Simulation summary

Sn8CuPd [C222] by DFT (r2SCAN) -> volume of the unit cell 481.0 Å³, number of formula units Z 2
Ag by DFT (PBEsol) -> unit cell volume 66.48 Å³, number of atoms in the cell 4, volume per atom 16.62 Å³
SnIr2SrSb [P4/nmm] by DFT (r2SCAN) -> unit cell volume 219.3 Å³, number of formula units Z 2, volume per atom 21.93 Å³
MgBa2O3 [P-3m1] by WC -> conventional cell volume (6 atoms) 100.7 Å³
BiFeRu2 [Fm-3m] by BLYP -> unit-cell volume 274.0 Å³, number of atoms in the cell 16, volume per atom 17.12 Å³
CsRbMg2Sb2 [P4mm] by vdW-DF3-opt2 -> unit-cell volume 207.8 Å³, number of formula units Z 1
Au5LiSi [P4/mmm] by DFT (r2SCAN) -> unit cell volume 118.9 Å³, number of atoms in the cell 7
CoMo2Ti3 [P4/mmm] by r2SCAN+rVV10 -> unit cell volume 88.74 Å³, number of atoms in the cell 6, volume per atom 14.79 Å³
CoNiAl2 [Fm-3m] by DFT (r2SCAN) -> unit cell volume 187.2 Å³, number of atoms in the cell 16
Ni5CuCoPt [I2_12_12_1] by DFT (PBE) -> unit cell volume (32 atoms) 374.3 Å³
AlIn4As5 [I-4m2] by PET-OMAD-S (machine-learned potential) -> cell volume (20 atoms) 542.0 Å³
CrNb3 [P6_3/mmc] by DFT (r2SCAN) -> unit cell volume 405.7 Å³, number of atoms in the cell 24
AlB2-type MnB2 [P6/mmm] by MACE-MPA-0 (machine-learned potential) -> cell volume V 21.43 Å³, number of formula units Z 1
Mo4TiNb3 [P4/mmm] by DFT (r2SCAN) -> cell volume (8 atoms) 131.5 Å³
MgGeAs2 [P-4m2] by DFT (r2SCAN) -> volume of the unit cell 98.40 Å³, number of formula units Z 1
MoV2C [Cmcm] by DFT (r2SCAN) -> unit-cell volume 180.5 Å³, number of formula units Z 4
Pb2MgZnTe4 [Pm] by hybrid DFT (HSE06) -> cell volume 305.8 Å³, number of atoms in the cell 8, volume per atom 38.22 Å³
β-GaLiO2 by DFT (r2SCAN) -> unit-cell volume 171.5 Å³, number of atoms in the cell 16, volume per atom 10.72 Å³
TiZrFe2Bi2Pb2O12 [C2] by DFT (r2SCAN) (remark: not the ground state) -> unit cell volume 551.2 Å³, number of formula units Z 2
AuAgP2O4 [Pm] by r2SCAN+D3(BJ) -> unit cell volume 236.7 Å³, number of atoms in the cell 16
SnSiS4 [I-4] by DFT (r2SCAN) -> volume of the conventional unit cell 306.2 Å³, number of formula units Z 2, volume per atom 25.52 Å³
Zr8C5N [Immm] by PET-OMAD-S (machine-learned potential) -> volume of the unit cell 402.1 Å³, number of formula units Z 2
SnCdO2 [P4mm] by rev-vdW-DF2 -> cell volume V (4 atoms) 69.60 Å³
TiH3 [Fm-3m] by DFT (r2SCAN) -> volume of the unit cell (16 atoms) 89.44 Å³
Ni2O3 [Ia-3] by DFT (r2SCAN) -> volume of the unit cell (80 atoms) 738.5 Å³
Al4GaInN3P3 [Cm] by hybrid DFT (HSE06) -> unit-cell volume (24 atoms) 377.8 Å³
In3Cu4ScO8 [C2/m] by MACE-MPA-0 (machine-learned potential) -> conventional cell volume 450.2 Å³, number of atoms in the cell 32
ZrNbN [P4/nmm] by DFT (r2SCAN) -> volume of the unit cell 89.29 Å³, number of formula units Z 2
InPt3 [I4/mmm] by r2SCAN+SOC -> conventional cell volume (8 atoms) 130.3 Å³, volume per atom 16.29 Å³
SnTa2S6 [C2/m] by r2SCAN+D3(BJ) -> volume of the unit cell (Z = 2) 394.0 Å³, volume per atom 21.89 Å³
GaInO3 [R3] by DFT (PBE) -> unit-cell volume (hexagonal axes) 375.7 Å³, number of atoms in the cell 30
tetragonal Cu3Ba2YO6 by MACE-MPA-0 (machine-learned potential) -> unit cell volume (12 atoms) 185.0 Å³